First-principles data

[DFT (r2SCAN)] TaPdAu (Imm2): electric field gradient Vzz at Ta = -6.03 ×10²¹ V/m², abs(CQ) for Ta = 462 MHz, highest Ta NQR frequency = 98.3 MHz, electric field gradient Vzz at Pd = -2.84 ×10²¹ V/m²
[DFT (r2SCAN)] KLi2BO3 (#62): electric field gradient Vzz at K = -1.68 ×10²¹ V/m², (Vxx − Vyy)/Vzz at the K site = 0.00, abs(CQ) for K = 2.44 MHz, highest K NQR frequency = 1.22 MHz, electric field gradient Vzz at Li = 0.23 ×10²¹ V/m², (Vxx − Vyy)/Vzz at the Li site = 0.96
[DFT (r2SCAN)] Ba8In8O19 (Cm), (010) surface, ending in Ba over In2O4, from the bulk band edges: surface IP = 3.5 eV
[DFT (r2SCAN)] SrCuSeF (#129), (100) facet, d_slab = 6.0 Å: surface IP = 3.2 eV